First-principles data

| Crystal | Symmetry | Functional | Remark | Result |
|---|---|---|---|---|
| YV2Al4 | I4/mmm | DFT-r2SCAN | - | volume of the conventional unit cell 233.9 Å³; number of formula units Z 2; volume per atom 16.71 Å³ |
| β-Si3N4 | - | DFT-PBEsol | - | volume of the conventional unit cell (14 atoms) 147.9 Å³; volume per atom 10.56 Å³ |
| Sr4Bi2S7 | R-3m | HSE06+D3 | - | volume of the conventional unit cell (hexagonal axes, Z = 3) 999.2 Å³ |
| Sb2Te3 | R-3c | B1WC | - | volume of the conventional unit cell (hexagonal axes, Z = 6) 1029 Å³ |
| TiPt2Al | Fm-3m | DFT-r2SCAN | - | volume of the conventional unit cell (16 atoms) 243.1 Å³; volume per atom 15.20 Å³ |
| Ag2ZnSiTe4 | I-42m | r2SCAN+rVV10 | - | volume of the conventional unit cell (16 atoms) 471.7 Å³ |
| SiSe2 | P2_1/c | DFT-PBEsol | - | volume of the conventional unit cell (36 atoms) 913.7 Å³ |
| Sc5ZrRu6 | Immm | PET-OMAD-S (machine-learned potential) | - | volume of the conventional unit cell 383.5 Å³; number of formula units Z 2 |
| BaCuBr3 | Cc | r2SCAN+rVV10 | - | volume of the conventional unit cell (Z = 4) 594.0 Å³; volume per atom 29.70 Å³ |
| Tl5Te3 | I4/mcm | r2SCAN+rVV10 | - | volume of the conventional unit cell 1015 Å³; number of formula units Z 4; volume per atom 31.72 Å³ |
| Fe2AlSb | P-3m1 | r2SCAN+rVV10 | - | volume of the conventional unit cell 1214 Å³; number of atoms in the cell 72; volume per atom 16.86 Å³ |
| Zr2TiO6 | C2/c | DFT-r2SCAN | - | volume of the conventional unit cell 390.6 Å³; number of formula units Z 4; volume per atom 10.85 Å³ |
| SnTi3CGe3 | Cm | DFT-PBE | - | volume of the conventional unit cell (16 atoms) 271.0 Å³ |
| NbSe2 | P6_3mc | r2SCAN+D3(BJ) | - | volume of the conventional unit cell 261.5 Å³; number of atoms in the cell 12 |
| Mo2Al3 | C2/m | MS-PBEl | - | volume of the conventional unit cell 151.8 Å³; number of atoms in the cell 10 |
| ZrNiAl | P-62m | DFT-PBE | - | volume of the conventional unit cell (9 atoms) 144.7 Å³; volume per atom 16.08 Å³ |
| LiNbO3-type LiTaO3 | - | WC | - | volume of the conventional unit cell (hexagonal axes) 316.4 Å³; number of formula units Z 6 |
| Pb3As2 | R-3m | DFT-r2SCAN | - | volume of the conventional unit cell (hexagonal axes) 442.7 Å³; number of atoms in the cell 15 |
| FeIr7 | Fm-3m | r2SCAN+rVV10 | not the ground state | volume of the conventional unit cell 446.1 Å³; number of atoms in the cell 32 |
| TiNi3 | R-3m | DFT-r2SCAN | - | volume of the conventional unit cell (hexagonal axes) 410.0 Å³; number of atoms in the cell 36 |
| CaIr2SiSn | I4mm | LAK | - | volume of the conventional unit cell 195.1 Å³; number of atoms in the cell 10; volume per atom 19.51 Å³ |
| BaZrIr | P4/nmm | DFT-PBEsol | - | volume of the conventional unit cell 161.2 Å³; number of atoms in the cell 6; volume per atom 26.86 Å³ |
| MnTiO4 | I4_1md | SCAN | - | volume of the conventional unit cell 233.8 Å³; number of atoms in the cell 24 |
| TiFe2In | P4/mmm | DFT-PBEsol | - | volume of the conventional unit cell 53.97 Å³; number of atoms in the cell 4 |
| ε-Cd(IO3)2 | - | DFT-r2SCAN | - | volume of the conventional unit cell (72 atoms) 1092 Å³ |
| monoclinic NiP2 | - | revPBE+D3 | D3 may have made this false | volume of the conventional unit cell 164.2 Å³; number of formula units Z 4; volume per atom 13.68 Å³ |
| TaMn4Ru | F-43m | BEEF-vdW | - | volume of the conventional unit cell 299.6 Å³; number of atoms in the cell 24; volume per atom 12.49 Å³ |
| SrMgZn2F8 | Cmmm | r2SCAN+D3(BJ) | - | volume of the conventional unit cell (Z = 2) 310.1 Å³; volume per atom 12.92 Å³ |
| beta-Mg2P2O7 | C2/m | DFT-HSE06 | - | volume of the conventional unit cell 235.4 Å³; number of atoms in the cell 22 |
| Mg4Bi2Se | P4/mmm | DFT (LDA) | - | volume of the conventional unit cell 188.9 Å³; number of atoms in the cell 7 |
| MgO | Fm-3m | DFT (LDA) | - | volume of the conventional unit cell (Z = 4) 72.04 Å³ |
| alpha-Li3AlH6 | - | MS2 | - | volume of the conventional unit cell (hexagonal axes) 510.7 Å³; number of atoms in the cell 60 |